Computed values

Compound, Space group, Functional, Remark, Result
O5 Pt1 Y2, Pbam, r2SCAN+rVV10, -, conventional cell volume (Z = 2) 181.0 Å³; volume per atom 11.31 Å³
Cu2SiS3, Imm2, r2SCAN+D4, -, unit-cell volume (Z = 2) 206.5 Å³; volume per atom 17.21 Å³
Ag3 As1 Ca3 P2, P-62m, PBEsol, -, cell volume (9 atoms) 176.6 Å³
iron pernitride (FeN2), Pnnm, r²SCAN, doubtful: it relaxed to a cell whose proportions differ from the given one's by over 8%, cell volume 48.22 Å³; number of atoms in the cell 6
MoSeS, C2/m, PBE+D3(BJ), -, unit-cell volume 444.9 Å³; number of atoms in the cell 24
Bi1 Br1 Ca1 O2, I4mm, r2SCAN+rVV10, -, unit cell volume (Z = 2) 192.7 Å³; volume per atom 19.27 Å³
tricobalt tetraselenide (Co3Se4), C2/m, PBE, -, volume of the conventional unit cell (Z = 2) 227.8 Å³; volume per atom 16.27 Å³
LaRh2P2, P4/nmm, r²SCAN, -, unit cell volume 169.5 Å³; number of formula units Z 2; volume per atom 16.95 Å³